Calculated properties

With r²SCAN, we obtain for Zr₂Cu₃Be₁₄ (R32, #155) a crystal density of 4.34 g/cm^3, an energy relative to competing phases of 15 meV atom⁻¹, a cohesive energy per atom of 4.24 eV atom⁻¹ and a DOS at the Fermi level of 0.28 per eV per atom. With GGA-PBEsol, we obtain for BaAuP (P6₃/mmc, #194) a minimum optical phonon frequency ω_min at the Γ point (imaginary modes negative) of 56.65 cm^-1.